Computed values

## tetragonal Cs₂RbIn₉ (space group I4̄m2, tetragonal)
r²SCAN results
In–In nearest-neighbor distance: 2.79 angstrom
Rb–In nearest-neighbor distance: 3.97 angstrom
Cs–Cs nearest-neighbor distance: 4.12 angstrom

## monoclinic La₄CoGa₂ (space group P2₁/m, monoclinic)
r²SCAN results
formation enthalpy: -0.36 eV/atom

## triclinic LaVN₃ (space group P1, triclinic)
r²SCAN results
remark: signs depend on the cell's orientation
bare electronic contribution to r33: -2.67 pm/V
bare electronic contribution to r51: -2.31 pm/V
bare electronic contribution to r11: -0.45 pm/V
bare electronic contribution to r13: -2.02 pm/V
bare electronic contribution to r22: 0.04 pm/V
bare electronic contribution to r32: -0.62 pm/V

## Ho4Os7Si6 (space group Im-3m)
r²SCAN results
remark: 4f moments left out
magnetic moment: 0.00 μB per atom

## PbClF(001) (P4/nmm) grown on CaO₂(001) (I4/mmm)
r2SCAN+rVV10 results
work of separation: 0.290 J m⁻²
minimum distance across the interface d_min: 2.80 angstrom
interface dipole Δ: 0.184 eV

## orthorhombic Hf₃Co₂PtGe₃ (space group Amm2, orthorhombic)
SevenNet-l3i5 (machine-learned potential) results
polycrystalline shear modulus in the Voigt-Reuss-Hill approximation: 55.61 GPa
aggregate Young's modulus Y (VRH): 150.4 GPa
highest Gamma-point phonon wavenumber of the calculated cell: 248.4 cm-1
isotropic Poisson ratio (VRH): 0.352
longitudinal wave velocity of the polycrystalline aggregate: 4.424 km/s
transverse acoustic velocity vT in polycrystalline form: 2.112 km/s

## KNiF₃(100) (Pm3̄m) on a GaAs(100) (F4̄3m) substrate
r2SCAN+rVV10 with HSE06 band edges results
hole barrier from KNiF₃ into GaAs: -2.73 eV
electron barrier from GaAs into KNiF₃: 2.21 eV

## Cs2Sc2USe6 (space group C2/m)
r2SCAN+rVV10 results
magnetic moment: 0.00 μB per atom

## hexagonal CaAg₆Ga₄ (space group P6̄m2, hexagonal)
r²SCAN results
Im ε_inter at ħω = 3 eV: 7.3
Im ε_inter at ħω = 5 eV: 4.7

## a-TiO₂-Ta₂O₅-PbO-SiO₂ (13.6 mol% PbO, 13 mol% Ta₂O₅ and 9 mol% SiO₂, balance TiO₂)
r2SCAN with HSE06's shift results
remark: a learned potential made the glass
calculated Tauc-plot optical bandgap: 3.926 eV
real part of the refractive index at 633 nm: 2.282

## orthorhombic Sr₃PbSe₄ (space group Pmmm, orthorhombic)
r2SCAN shifted to the HSE06 gap+SOC results
long-wavelength refractive index: 2.60
high-frequency dielectric constant: 6.75
index of refraction n for 589 nm light: 3.33
optical birefringence (λ → ∞): 0.265
optical birefringence at 589 nm: 1.436
photon energy hν at the 1 per micron onset of direct absorption: 2.04 eV

## rhombohedral LaPtAl₄Ge₂ (space group R3̄m, rhombohedral)
SevenNet-l3i5 (machine-learned potential) results
single-crystal elastic constant C44: 28.17 GPa
isotropic Poisson ratio (VRH): 0.365
longitudinal wave velocity of the polycrystalline aggregate: 4.620 km/s
transverse acoustic velocity vT in polycrystalline form: 2.128 km/s
Debye temperature ΘD from the average sound velocity: 259.6 K

## SrGeP2 (space group C2/c)
r²SCAN results
ΔE_hull: 42 meV atom⁻¹
cohesive energy Ec: 3.81 eV/atom
density: 3.80 g/cc

## triclinic Ca₂MgAl₂Si₃O₁₂ (space group P1, triclinic)
r2SCAN+SOC results
SOC-corrected r2SCAN band gap: 5.86 eV

## monoclinic ScPb₂BiO₆ (space group P2₁/c, monoclinic)
HSE06 results
atomic volume: 13.9 Å³ per atom

## tetragonal Zr₂MnSi₂ (space group P4/mbm, tetragonal)
r²SCAN results
average Bader charge of Zr: 1.38 e
average Bader charge of Mn: 0.08 e
average Bader charge of Si: -1.42 e

## cubic YbGa (space group Pm3̄m, cubic)
WC results
calculated bandgap energy: 0.00 eV

## monoclinic C₁₀H₁₀I₄N₂Zn (space group P2₁/c, monoclinic)
r2SCAN+D3(BJ)-ATM results
formation enthalpy: -0.24 eV/atom

## Cs3Au3P2 (space group R-3m), +2.25% uniaxial strain along [11-20]
PBEsol results
wavenumber of the lowest-lying optical phonon at the Brillouin zone centre (negative if imaginary): 31.40 cm-1

## MgRhCoSi (space group F-43m)
MS-B86bl results
average DOS within approximately ±0.4 eV of the Fermi level: 0.420 states/eV per atom

## tetragonal Na₃Hg₂ (space group P4₂/mnm, tetragonal)
r²SCAN results
stiffness coefficient c11: 25.5 GPa
stiffness coefficient c12: 15.9 GPa
stiffness coefficient c13: 13.1 GPa
stiffness coefficient c33: 33.6 GPa
stiffness coefficient c44: 9.0 GPa
stiffness coefficient c66: 13.9 GPa

## monoclinic KMnW₂O₈ (space group C2/m, monoclinic)
r2SCAN+U results
largest sphere-integrated spin magnetic moment: 3.30 μ_B

## Cmcm Zr3AlN(010) on P63/mcm Hf5Ge3(10-10)
r2SCAN+rVV10 results
work of separation: 3.81 J m⁻²
minimum distance across the interface d_min: 2.87 angstrom
work function difference (Zr₃AlN minus Hf₅Ge₃): 0.272 eV

## trigonal Hf₂NiPd₃Al₂ (space group P3m1, trigonal)
r²SCAN results
mean atoms-in-molecules (AIM) basin volume for Hf: 13.9 Å^3
mean atoms-in-molecules (AIM) basin volume for Ni: 17.9 Å^3
mean atoms-in-molecules (AIM) basin volume for Pd: 22.6 Å^3
mean atoms-in-molecules (AIM) basin volume for Al: 8.1 Å^3

## orthorhombic V₆Mo₅Pt (space group Immm, orthorhombic)
r²SCAN results
Im ε_inter at ħω = 0.5 eV: 135
Im ε_inter at ħω = 0.75 eV: 80
Im ε_inter at ħω = 1 eV: 68
Im ε_inter at ħω = 1.25 eV: 52
Im ε_inter at ħω = 1.5 eV: 39
Im ε_inter at ħω = 2 eV: 29

## monoclinic Ca₄Mg₂Zn₃ (space group C2/m, monoclinic)
r²SCAN results
Im ε_inter at ħω = 0.5 eV: 105
Im ε_inter at ħω = 0.75 eV: 55
Im ε_inter at ħω = 1 eV: 25
Im ε_inter at ħω = 1.25 eV: 15
Im ε_inter at ħω = 1.5 eV: 10
Im ε_inter at ħω = 2 eV: 6.5

## WGe2 (space group Pnma)
r2SCAN+SOC results
remark: The undoped crystal's own electrons and holes change the coefficient by 10 μV/K or more up to 10²¹ per cm³ at 300 K, up to 10²¹ at 600 K and up to 10²¹ at 900 K, and the second set's often at heavier doping and lower temperature too. Those values hang on the overlap, and on giving electrons and holes the same relaxation time. HSE06 gives these bands no gap
conductivity-to-relaxation-time ratio (undoped, a direction, 300 K): 30 ×10¹⁸ per Ω m s
conductivity-to-relaxation-time ratio (undoped, a direction, 600 K): 34 ×10¹⁸ per Ω m s
conductivity-to-relaxation-time ratio (undoped, a direction, 900 K): 39 ×10¹⁸ per Ω m s
undoped electrical conductivity over relaxation time along the b axis at 300 K: 51 ×10¹⁸ per Ω m s
undoped electrical conductivity over relaxation time along the b axis at 600 K: 54 ×10¹⁸ per Ω m s
undoped electrical conductivity over relaxation time along the b axis at 900 K: 57 ×10¹⁸ per Ω m s

## monoclinic Ca₅Ag (space group C2/m, monoclinic)
PBEsol+D3 results
average DOS within approximately ±0.2 eV of the Fermi level: 1.101 states/eV per atom

## orthorhombic FeHfF₆ (space group Immm, orthorhombic)
r2SCAN+U results
largest sphere-integrated spin magnetic moment: 3.51 μ_B

## interface of AlAs₀.₆₈₇₅Sb₀.₃₁₂₅ with GaAs on a (001) GaAs substrate
HSE06+SOC results
electron barrier from AlAs₀.₆₈₇₅Sb₀.₃₁₂₅ into GaAs: -0.032 eV
hole barrier from AlAs₀.₆₈₇₅Sb₀.₃₁₂₅ into GaAs: 0.047 eV
calculated band gap Eg of AlAs₀.₆₈₇₅Sb₀.₃₁₂₅: 1.289 eV
calculated band gap Eg of GaAs: 1.304 eV

## orthorhombic InGa₂N₃ (space group Cmc2₁, orthorhombic)
r2SCAN+SOC results
S_undoped(900 K) with DOS scattering: -738 μV/K

## Rb2BaPaS4 (space group P2/m)
r2SCAN+rVV10 results
magnetic moment: 0.12 μB per atom